Simulation summary

| Compound | Space group | Case | Method | Result |
|---|---|---|---|---|
| Sr2TeOF6 | Cc | - | DFT (r2SCAN) | enthalpy of formation -3.21 eV/atom |
| lithium titanium oxide (Li4TiO4) | P-43m | - | r2SCANh | magnetization M 0.00 μB per atom |
| AlBP2 | P-4m2 | - | DFT-PBEsol | density ρ 2.636 g/cm^3; average nearest-neighbor distance 2.110 Å; cell parameter a 3.470 Å; c 5.218 Å; average P-site bond length (4 nearest neighbors) 2.178 Å |
| potassium gold telluride (KAuTe) | Cmcm | temperature: 600, doping: 20 | DFT (r2SCAN) | transport effective mass of electrons for n = 10²⁰ cm⁻³ at 600 K 0.38 m_0; n-type Nv*K* at 600 K and a carrier density of 10²⁰ cm⁻³ 2.0; maximum n-type power factor along the best axis at 600 K (τ = 10 fs) 37.8 μW/(cm K²); conductivity effective mass at a hole concentration of 10²⁰ cm⁻³ and 600 K 0.47 m_0; complexity factor (p-type, 10²⁰ carriers/cm³, 600 K) 6.4; p-type PF_max (best axis, 600 K, τ = 10 fs) 127.8 μW/(cm K²) |
| MgZnTe2 | P-4m2 | - | DFT (LDA) | V/N 29.7 Å³/atom |
| barium strontium lutetium oxide (BaSrLu2O5) | P4/mmm | - | hybrid DFT (HSE06) | calculated smallest direct band-gap energy Eg,dir 4.04 eV; density ρ 7.37 g/cm^3; E_hull (compound itself excluded from the hull) 88 meV per atom |
| Y2V2O3S2 | I4/mmm | - | r2SCANh | magnetization M 0.00 μB per atom |
| Rb4Ra2SnAs4 | Cc | - | r2SCANh | V/N 38.6 Å³/atom |